When Au15 In2 Sr2 [R$\bar{3}$m] is calculated with r²SCAN, the unscreened Drude ħω_p is 4.49 eV, the lowest unscreened intraband plasma energy over electric-field directions is 4.02 eV, the −ε′/ε″ (633 nm) is 0.98, the solar-weighted absorptance of an optically thick sample is 29 %, the luminous transmittance T$_{lum}$ for a 10 nm thin film is 37 % and the width of the hyperbolic region is 0.00 eV.

We ran r²SCAN on Ge2 Ni3 Sr2 [Pmma] and found that its unscreened Drude ħω_p is 2.67 eV, its lowest unscreened intraband plasma energy over electric-field directions is 0.92 eV, its lowest plasmon energy ħω_pl is 13.26 eV, its −ε′/ε″ (633 nm) is 0.19, its solar-weighted absorptance of an optically thick sample is 45 % and its luminous transmittance T$_{lum}$ for a 10 nm thin film is 34 %.

We ran r2SCAN+rVV10 on Nb2NiSe4S2 [C2/m] and found that its unscreened Drude ħω_p is 2.21 eV, its lowest unscreened intraband plasma energy over electric-field directions is 0.35 eV, its lowest plasmon energy ħω_pl is 9.02 eV, its solar-weighted absorptance of an optically thick sample is 62 %, its luminous transmittance T$_{lum}$ for a 10 nm thin film is 38 % and its width of the hyperbolic region is 0.12 eV.

When Mo1 Pd4 [I4/m] is calculated with r²SCAN, the unscreened Drude ħω_p is 4.12 eV, the lowest plasmon energy ħω_pl is 9.11 eV, the −ε′/ε″ (633 nm) is 0.04, the solar-weighted absorptance of an optically thick sample is 32 %, the luminous transmittance T$_{lum}$ for a 10 nm thin film is 7 % and the width of the hyperbolic region is 0.00 eV.

We ran r²SCAN on Al5 Fe2 Ti1 [I4/mmm] and found that its unscreened Drude ħω_p is 3.25 eV, its lowest unscreened intraband plasma energy over electric-field directions is 2.30 eV, its lowest plasmon energy ħω_pl is 17.35 eV, its solar-weighted absorptance of an optically thick sample is 43 %, its luminous transmittance T$_{lum}$ for a 10 nm thin film is 19 % and its width of the hyperbolic region is 0.00 eV.

When Rh1 Ti3 [Pm$\bar{3}$n] is calculated with r²SCAN, the unscreened Drude ħω_p is 3.24 eV, the lowest plasmon energy ħω_pl is 10.28 eV, the −ε′/ε″ (633 nm) is 0.48, the solar-weighted absorptance of an optically thick sample is 36 %, the luminous transmittance T$_{lum}$ for a 10 nm thin film is 21 % and the average interband ε₂ between 800 and 2500 nm is 57.

When Rh3 Y1 [R$\bar{3}$m] is calculated with r²SCAN, the unscreened Drude ħω_p is 3.91 eV, the lowest unscreened intraband plasma energy over electric-field directions is 3.43 eV, the lowest plasmon energy ħω_pl is 9.96 eV, the −ε′/ε″ (633 nm) is 0.45, the solar-weighted absorptance of an optically thick sample is 32 % and the luminous transmittance T$_{lum}$ for a 10 nm thin film is 18 %.

When Ca3Mg2 [Fdd2] is calculated with r²SCAN, the unscreened Drude ħω_p is 3.85 eV, the lowest unscreened intraband plasma energy over electric-field directions is 3.64 eV, the lowest plasmon energy ħω_pl is 9.32 eV, the −ε′/ε″ (633 nm) is 2.4, the solar-weighted absorptance of an optically thick sample is 19 % and the luminous transmittance T$_{lum}$ for a 10 nm thin film is 58 %.

We ran r²SCAN on Au3 Sn2 Zn2 [C2/m] and found that its unscreened Drude ħω_p is 6.90 eV, its lowest unscreened intraband plasma energy over electric-field directions is 5.84 eV, its lowest plasmon energy ħω_pl is 12.24 eV, its −ε′/ε″ (633 nm) is 0.88, its solar-weighted absorptance of an optically thick sample is 24 % and its luminous transmittance T$_{lum}$ for a 10 nm thin film is 21 %.

We ran r²SCAN on Al1 Hf2 Ta1 [P4/mmm] and found that its unscreened Drude ħω_p is 4.00 eV, its lowest unscreened intraband plasma energy over electric-field directions is 3.65 eV, its lowest plasmon energy ħω_pl is 17.39 eV, its solar-weighted absorptance of an optically thick sample is 41 %, its luminous transmittance T$_{lum}$ for a 10 nm thin film is 20 % and its width of the hyperbolic region is 0.00 eV.

We ran r²SCAN on Zr6WIr5 [Immm] and found that its unscreened Drude ħω_p is 4.27 eV, its lowest unscreened intraband plasma energy over electric-field directions is 3.96 eV, its lowest plasmon energy ħω_pl is 12.05 eV, its −ε′/ε″ (633 nm) is 0.06, its solar-weighted absorptance of an optically thick sample is 40 % and its luminous transmittance T$_{lum}$ for a 10 nm thin film is 22 %.

We ran r²SCAN on Ge3 Ni1 Sr2 [Fmmm] and found that its unscreened Drude ħω_p is 3.21 eV, its lowest unscreened intraband plasma energy over electric-field directions is 1.87 eV, its lowest plasmon energy ħω_pl is 12.76 eV, its solar-weighted absorptance of an optically thick sample is 55 %, its luminous transmittance T$_{lum}$ for a 10 nm thin film is 38 % and its width of the hyperbolic region is 0.00 eV.